O₄TaTi (Pc) / r2SCAN+U / bulk-to-shear modulus ratio 2.55 / compressional wave velocity 6.61 km s⁻¹ / transverse sound velocity 3.36 km s⁻¹ / average sound velocity 3.76 km s⁻¹ / Θ_D 499 K / minimal lattice thermal conductivity (k_min) 1.5 W/(m·K)
AgCa₃Ga (Cmcm) / r2SCAN (remark: metallic, and in good metals electrons carry most of the heat) / bulk-to-shear modulus ratio 1.65 / compressional wave velocity 4.03 km s⁻¹ / transverse sound velocity 2.33 km s⁻¹ / average sound velocity 2.59 km s⁻¹ / Θ_D 253 K / minimal lattice thermal conductivity (k_min) 0.52 W/(m·K)
Ga₅InSc₆ (Immm) / r2SCAN (remark: metallic, and in good metals electrons carry most of the heat) / bulk-to-shear modulus ratio 2.54 / compressional wave velocity 4.84 km s⁻¹ / transverse sound velocity 2.46 km s⁻¹ / average sound velocity 2.76 km s⁻¹ / Θ_D 306 K / minimal lattice thermal conductivity (k_min) 0.76 W/(m·K)
Sr2RuGa3 (P63/mmc) / r2SCAN (remark: metallic, and in good metals electrons carry most of the heat) / bulk-to-shear modulus ratio 1.51 / compressional wave velocity 4.12 km s⁻¹ / transverse sound velocity 2.44 km s⁻¹ / average sound velocity 2.70 km s⁻¹ / Θ_D 289 K / minimal lattice thermal conductivity (k_min) 0.64 W/(m·K)
Al₂Se₅Sn₂ (C2/m) / r2SCAN+rVV10 / bulk-to-shear modulus ratio 2.80 / compressional wave velocity 3.15 km s⁻¹ / transverse sound velocity 1.55 km s⁻¹ / average sound velocity 1.74 km s⁻¹ / Θ_D 168 K / minimal lattice thermal conductivity (k_min) 0.37 W/(m·K)
CeRu₃Si₂ (P6/mmm) / r2SCAN (remark: metallic, and in good metals electrons carry most of the heat) / bulk-to-shear modulus ratio 2.68 / compressional wave velocity 5.67 km s⁻¹ / transverse sound velocity 2.83 km s⁻¹ / average sound velocity 3.17 km s⁻¹ / Θ_D 373 K / minimal lattice thermal conductivity (k_min) 0.98 W/(m·K)
Ba₂CeO₆Ta (C2/m) / r2SCAN+U / bulk-to-shear modulus ratio 2.89 / compressional wave velocity 5.23 km s⁻¹ / transverse sound velocity 2.55 km s⁻¹ / average sound velocity 2.86 km s⁻¹ / Θ_D 338 K / minimal lattice thermal conductivity (k_min) 0.91 W/(m·K)
Fe₃InS₂Sn (R3̄m) / r2SCAN (remark: metallic, and in good metals electrons carry most of the heat) / bulk-to-shear modulus ratio 1.60 / compressional wave velocity 4.51 km s⁻¹ / transverse sound velocity 2.63 km s⁻¹ / average sound velocity 2.92 km s⁻¹ / Θ_D 338 K / minimal lattice thermal conductivity (k_min) 0.82 W/(m·K)
S₄SrTlV (P2₁/m) / r2SCAN+rVV10 / bulk-to-shear modulus ratio 2.68 / compressional wave velocity 2.96 km s⁻¹ / transverse sound velocity 1.48 km s⁻¹ / average sound velocity 1.66 km s⁻¹ / Θ_D 167 K / minimal lattice thermal conductivity (k_min) 0.38 W/(m·K)
Bi₈S₃ (R3̄m) / r2SCAN+rVV10 (remark: metallic, and in good metals electrons carry most of the heat) / bulk-to-shear modulus ratio 1.93 / compressional wave velocity 2.70 km s⁻¹ / transverse sound velocity 1.49 km s⁻¹ / average sound velocity 1.66 km s⁻¹ / Θ_D 158 K / minimal lattice thermal conductivity (k_min) 0.32 W/(m·K)
Ca₂InMg₃Pt₂ (Cm) / r2SCAN (remark: metallic, and in good metals electrons carry most of the heat) / bulk-to-shear modulus ratio 2.11 / compressional wave velocity 3.93 km s⁻¹ / transverse sound velocity 2.12 km s⁻¹ / average sound velocity 2.36 km s⁻¹ / Θ_D 249 K / minimal lattice thermal conductivity (k_min) 0.57 W/(m·K)
ClMnS₂Sb (Pnma) / r2SCAN+rVV10 / bulk-to-shear modulus ratio 1.66 / compressional wave velocity 4.30 km s⁻¹ / transverse sound velocity 2.48 km s⁻¹ / average sound velocity 2.75 km s⁻¹ / Θ_D 294 K / minimal lattice thermal conductivity (k_min) 0.66 W/(m·K)